First-principles data

## monoclinic TlRuOCl₄ in C2/m, No. 12
r2SCAN+rVV10 results
E_form: -0.98 eV per atom